Computed values

Compound; Symmetry; System; Method; Remark; Result
ZrSiO4; I41/amd; P on Si's site; DFT-r2SCAN; -; "metastable (0/+1) charge transition level above the VBM 5.07 eV; metastable (-1/0) charge transition level above the VBM 4.52 eV"
hafnium(IV) oxide; Pca2_1; defect pair of substitutional tantalum on the hafnium site and substitutional magnesium on the hafnium site; DFT-r2SCAN; -; "metastable (-1/0) charge transition level above the VBM 0.28 eV; metastable (-3/-2) charge transition level above the VBM 4.74 eV; metastable (-4/-3) charge transition level above the VBM 4.72 eV"
4H-carborundum; P6_3mc; defect pair of a native carbon interstitial and substitutional boron on the carbon site; DFT-HSE06; -; "metastable (-1/0) charge transition level above the VBM 2.26 eV; metastable (-1/0) charge transition level below the CBM 0.88 eV"
w-aluminium nitride; -; defect pair of hydrogen at an interstitial site and substitutional germanium on the aluminum site; DFT-r2SCAN; -; "metastable (+1/+2) charge transition level above the VBM 2.86 eV; metastable (0/+1) charge transition level above the VBM 1.27 eV; metastable (-1/0) charge transition level above the VBM 4.85 eV; metastable (-2/-1) charge transition level above the VBM 4.16 eV"
HfZrO4; Pc; W on Hf's site next to interstitial H, an ordered alloy; DFT-HSE06; "some electrons of W_Hf–H_i(-5) may be the host's own; W_Hf–H_i(-5) may not be converged; the host may rearrange around W_Hf–H_i(-5)"; "metastable (-5/-4) charge transition level above the VBM 5.07 eV; metastable (-5/-4) charge transition level below the CBM 0.51 eV"
cubic Y2O3; Ia-3; vacancy of O next to interstitial H; DFT-HSE06; -; "metastable (+2/+3) charge transition level above the VBM 2.80 eV; metastable (+2/+3) charge transition level below the CBM 2.85 eV"
zinc-blende ZnS; F-43m; Cl on S's site next to a vacancy of Zn; DFT-r2SCAN; -; metastable (-1/0) charge transition level above the VBM 0.28 eV
α-aluminum(III) oxide; -; copper at an interstitial site; PBE0; -; metastable (0/+1) charge transition level above the VBM 8.10 eV
fluorite calcium difluoride; -; defect pair of substitutional yttrium on the calcium site and substitutional oxygen on the fluorine site; DFT-HSE06; the host may rearrange around O_F–Y_Ca(-2); "metastable (-2/-1) charge transition level above the VBM 9.14 eV; metastable (-2/-1) charge transition level below the CBM 0.32 eV"
cubic Sc2O3; Ia-3; Si on Sc's site next to a vacancy of Sc; DFT-r2SCAN; -; "metastable (-1/0) charge transition level above the VBM 1.09 eV; metastable (-2/-1) charge transition level above the VBM 0.78 eV; metastable (-4/-3) charge transition level above the VBM 4.85 eV"
hafnon (hafnium(IV) silicate); -; defect pair of hydrogen at an interstitial site and a vacancy on the silicon sublattice; DFT-HSE06; the host may rearrange around v_Si–H_i(0); "metastable (-1/0) charge transition level above the VBM 2.91 eV; metastable (-1/0) charge transition level below the CBM 4.33 eV"
anatase (titanium(IV) oxide); -; substitutional magnesium on the titanium site; DFT-r2SCAN; -; "metastable (-1/0) charge transition level above the VBM 0.29 eV; metastable (-2/-1) charge transition level above the VBM 0.23 eV"
zinc-blende ZnSe; F-43m; Al on Zn's site next to Cl on Se's site; DFT-HSE06; the host may rearrange around Al_Zn–Cl_Se(0); "metastable (0/+1) charge transition level above the VBM 1.73 eV; metastable (0/+1) charge transition level below the CBM 0.69 eV"
zinc-blende gallium monoarsenide; -; defect pair of a vacancy on the gallium sublattice and substitutional silicon on the arsenic site; DFT-r2SCAN; "Si_As–v_Ga(0) can rearrange into a lower defect; Si_As–v_Ga can rearrange into a lower defect"; metastable (-1/0) charge transition level above the VBM 0.27 eV
carbon; Fd-3m; defect pair of a native carbon interstitial and substitutional phosphorus; DFT-r2SCAN; "P_C–C_i(+1) is lower with its parts further apart; P_C–C_i(0) is lower with its parts further apart"; metastable (0/+1) charge transition level above the VBM 1.72 eV
indium gallium zinc oxide; P2/m; defect pair of a vacancy on the gallium sublattice and substitutional silicon on the gallium site, ordered alloy; DFT-HSE06; "the host may rearrange around Si_Ga–v_Ga(+1); Si_Ga–v_Ga can rearrange into a lower defect"; "metastable (0/+1) charge transition level above the VBM 1.59 eV; metastable (0/+1) charge transition level below the CBM 1.39 eV"
bixbyite diindium trioxide; -; defect pair of substitutional magnesium on the indium site and substitutional carbon on the oxygen site; PBE0; C_O–Mg_In(+5) may not be converged; metastable (+4/+5) charge transition level above the VBM 2.63 eV
wurtzite gallium mononitride; P6_3mc; defect pair of substitutional lithium on the gallium site and substitutional carbon on the nitrogen site; DFT-r2SCAN; C_N–Li_Ga can rearrange into a lower defect; "metastable (+1/+2) charge transition level above the VBM 0.64 eV; metastable (0/+1) charge transition level above the VBM 1.34 eV; metastable (-1/0) charge transition level above the VBM 0.28 eV; metastable (-2/-1) charge transition level above the VBM 0.85 eV"
baddeleyite (zirconium(IV) oxide); -; defect pair of substitutional scandium on the zirconium site and substitutional nitrogen on the oxygen site; DFT-r2SCAN; N_O–Sc_Zr(0) is lower with its parts further apart; "metastable (0/+1) charge transition level above the VBM 1.47 eV; metastable (-1/0) charge transition level above the VBM 1.50 eV"
ZnTe; F-43m; Al on Zn's site next to Al on Zn's site; DFT-r2SCAN; -; "metastable (+1/+2) charge transition level above the VBM 1.82 eV; metastable (0/+1) charge transition level above the VBM 1.06 eV"
zinc-blende Si0.5Ge0.5; -; defect pair of oxygen at an interstitial site and fluorine at an interstitial site, ordered alloy; DFT-r2SCAN; -; "metastable (0/+1) charge transition level above the VBM 0.37 eV; metastable (-1/0) charge transition level above the VBM 0.03 eV"
monoclinic gallium sesquioxide; -; defect pair of substitutional carbon on the oxygen site and substitutional aluminum on the gallium site; DFT-HSE06; Al_Ga–C_O(+4) has rearranged away from the named sites; "metastable (+3/+4) charge transition level above the VBM 2.32 eV; metastable (+3/+4) charge transition level below the CBM 1.87 eV"
sinoite (disilicon dinitride oxide); -; defect pair of a vacancy on the oxygen sublattice and substitutional fluorine on the oxygen site; DFT-HSE06; -; "metastable (+2/+3) charge transition level above the VBM 1.24 eV; metastable (+2/+3) charge transition level below the CBM 5.37 eV; metastable (+1/+2) charge transition level above the VBM 0.50 eV; metastable (+1/+2) charge transition level below the CBM 6.10 eV; metastable (0/+1) charge transition level above the VBM 4.78 eV; metastable (0/+1) charge transition level below the CBM 1.83 eV"
2H-MoS2; P63/mmc; F on S's site next to interstitial H; DFT-r2SCAN; -; metastable (+1/+2) charge transition level above the VBM 0.22 eV
α-quartz SiO2; P3221; C on O's site next to a vacancy of O; DFT-HSE06; "C_O–v_O(+2) has rearranged away from the named sites; the host may rearrange around C_O–v_O(+2); a lower state of C_O–v_O(+2) may be missing; C_O–v_O(+2) may not be converged"; "metastable (+2/+3) charge transition level above the VBM 0.29 eV; metastable (+2/+3) charge transition level below the CBM 7.50 eV"
zinc-blende cadmium(II) telluride; -; defect pair of a vacancy on the cadmium sublattice and substitutional arsenic on the tellurium site; DFT-HSE06; "the host may rearrange around As_Te–v_Cd(0); the host may rearrange around As_Te–v_Cd(-1); As_Te–v_Cd can rearrange into a lower defect"; "metastable (-1/0) charge transition level above the VBM 0.56 eV; metastable (-1/0) charge transition level below the CBM 0.95 eV"